formula & symmetry & theory & result \\
\hline
RhFe & I4$_1$/amd, #141 & optPBE-vdW & volume of the conventional unit cell 105.6 Å³; number of formula units Z 4 \\
ordered Hf$_{0.5}$Ti$_{0.5}$O$_2$ & P2$_1$/m, #11 & PET-MAD-S 1.6 (machine-learned potential) & volume of the conventional unit cell (12 atoms) 216.1 Å³ \\
MoAl$_4$ & I4/m, #87 & r2SCAN & volume of the conventional unit cell (10 atoms) 150.8 Å³ \\
Ag2Ni5 & I4/mmm & r2SCAN & volume of the conventional unit cell 174.3 Å³; number of formula units Z 2 \\
AgCl & P63mc & PBE & volume of the conventional unit cell (Z = 2) 110.8 Å³ \\
4H-germanium & - & PET-MAD-S 1.6 (machine-learned potential) & volume of the conventional unit cell 184.1 Å³; number of atoms in the cell 8; volume per atom 23.02 Å³ \\
Bi$_2$Te$_2$O$_5$(TeO$_3$)$_2$ & P2$_1$/c, #14 & HSE06 & volume of the conventional unit cell (Z = 4) 1085 Å³; volume per atom 15.96 Å³ \\
Ti$_3$RhCo$_2$Ir$_6$ & P2/m, #10 & HSE12s & volume of the conventional unit cell 160.4 Å³; number of atoms in the cell 12 \\
AgInSe$_2$O$_8$ & C2/m, #12 & HSE06 & volume of the conventional unit cell 374.6 Å³; number of atoms in the cell 24 \\
YRe$_2$SiC & Cmcm, #63 & PBE & volume of the conventional unit cell 313.6 Å³; number of atoms in the cell 20; volume per atom 15.68 Å³ \\
NiCuAl & Imma, #74 & MACE-MPA-0 (machine-learned potential) & volume of the conventional unit cell (Z = 4) 153.8 Å³ \\
Pt$_2$PdGe & C2/m, #12 & PET-OMAD-S (machine-learned potential) & volume of the conventional unit cell (16 atoms) 238.2 Å³ \\
CsHO & Cmc21 & r2SCAN & volume of the conventional unit cell 222.6 Å³; number of atoms in the cell 12; volume per atom 18.55 Å³ \\
In$_2$AsSb & R$\bar{3}$m, #166 & PET-OMAD-S (machine-learned potential) & volume of the conventional unit cell (hexagonal axes) 299.6 Å³; number of formula units Z 3 \\
Mg$_4$ZnHg$_3$F$_8$ & R$\bar{3}$m, #166 & r2SCAN & volume of the conventional unit cell (hexagonal axes) 805.1 Å³; number of formula units Z 3 \\
Rb$_2$AuH$_5$ & I4mm, #107 & r2SCAN & volume of the conventional unit cell 316.6 Å³; number of formula units Z 2 \\